| Formula | Space group | Case | Theory | Remark | Result |
|---|---|---|---|---|---|
| Li6B4O9 | P2_1/c | - | r2SCAN meta-GGA | - | shear modulus 27.0 GPa; modulus of elasticity 70.2 GPa; Poisson ratio 0.30; density ρ 2.16 g/cc; modulus of hydrostatic compression 48.6 GPa; elastic anisotropy (universal index) 4.9 |
| Ba4BiAsBr2 | P2/m | - | r2SCAN+rVV10 shifted to the HSE06 gap | - | calculated absorption threshold measured from the band-gap energy 0.14 eV; threshold energy for direct absorption of 10 per micrometer 2.03 eV; coefficient of direct absorption for 589 nm light 11 per μm; ideal solar cell efficiency for a 0.5 μm thick absorber with direct absorption only 29.3 % |
| ordered Hf0.8Zr0.2Ru | P4/mmm | - | r2SCAN meta-GGA | - | absorptive part of the interband relative permittivity at 0.5 eV 23; absorptive part of the interband relative permittivity at 0.75 eV 36; absorptive part of the interband relative permittivity at 1 eV 26; absorptive part of the interband relative permittivity at 1.25 eV 23; absorptive part of the interband relative permittivity at 1.5 eV 21; absorptive part of the interband relative permittivity at 2 eV 24 |
| In2SnS4 | Pnma | - | r2SCAN meta-GGA | - | distance between the nearest indium and sulfur atoms 2.48 Å; distance between the nearest tin and sulfur atoms 2.67 Å |
| Sc3GaO6 | Ia-3 | - | r2SCAN with the gap of HSE06, with independent particles | - | thin-film extinction coefficient (k) at λ = 365 nm 0.00; film refractive index at 365 nm 2.08 |
| LaYO3(110) on AlP(110) | - | - | r2SCAN+rVV10 | - | work of separation 1.23 J m⁻²; shortest distance across the interface 1.75 Å; interfacial dipole -2.04 eV |
| TiIrZn2 | Pmmn | - | r2SCAN meta-GGA | - | Ti 3d projected DOS at the Fermi level (states/eV per Ti atom) 0.89; Ir 5d projected DOS at the Fermi level (states/eV per Ir atom) 0.32; Zn 3d projected DOS at the Fermi level (states/eV per Zn atom) 0.011 |
| TiSn2S4Se2 | P-3m1 | - | r2SCAN+rVV10 | - | elastic stiffness c13 10.89 GPa; elastic stiffness c33 31.62 GPa; elastic stiffness c44 9.19 GPa; Poisson's ratio (Voigt–Reuss–Hill average) 0.238 |
| MgHg2Se2S | Cmc2_1 | holes | r2SCAN+SOC | The undoped crystal's own electrons and holes change the coefficient by 10 μV/K or more up to 10¹⁸ per cm³ at 900 K, and the second set's often at heavier doping and lower temperature too. Those values hang on the gap, and on giving electrons and holes the same relaxation time. r2SCAN usually makes a gap too narrow. HSE06 gives these bands a gap of 1.21 eV | 600 K Seebeck coefficient when doped to 1e+18 carriers per cubic centimeter 627 μV K⁻¹; 600 K Seebeck coefficient when doped to 1e+19 carriers per cubic centimeter 432 μV K⁻¹; 600 K Seebeck coefficient when doped to 1e+20 carriers per cubic centimeter 247 μV K⁻¹; 600 K Seebeck coefficient when doped to 1e+21 carriers per cubic centimeter 107 μV K⁻¹ |
| Hf3O3N2 | Cm | C at the O position, site 2a at 0.17 0 0.87 | r2SCAN with HSE06 band edges | further charges may be stable | E(+4/+3) - E_VBM 0.85 eV; E_CBM - E(+4/+3) 3.58 eV; E(+3/+2) - E_VBM 0.99 eV; E_CBM - E(+3/+2) 3.44 eV; E(+2/−2) - E_VBM 1.68 eV; E_CBM - E(+2/−2) 2.75 eV |
| Sr3FeSbO7 | I4mm | - | r2SCAN+U | - | effective hole mass parallel to the ab plane 0.61 m₀ |
| CdInPS | R3m | - | r2SCAN meta-GGA | - | G_Hill 25.95 GPa; Young's modulus E in the Hill approximation 68.70 GPa; elastic stiffness c11 107.0 GPa; elastic stiffness c12 46.74 GPa; elastic stiffness c13 40.59 GPa |
| Fe15Ni | Pm-3m | - | r2SCAN meta-GGA | - | density ρ 8.00 g/cc |
| WO3 glass | - | Ag at an interstitial site | HSE06 hybrid DFT | this method failed its lab check; a learned potential made the glass; the carrier often lies away from the defect | standard deviation of the (+1/0) charge transition level above the VBM across sites 0.18 eV; standard deviation of the (0/-1) charge transition level above the VBM across sites 0.13 eV |
| InN | F-43m | -1.6% biaxial strain in the (001) plane | optB88-vdW | - | energy relative to the unstrained structure 3.509 meV per atom; mean biaxial stress (tension positive) -2.163 GPa |
| Y2CuB2 | Cmmm | - | r2SCAN meta-GGA | - | formation energy per atom -0.39 eV atom⁻¹ |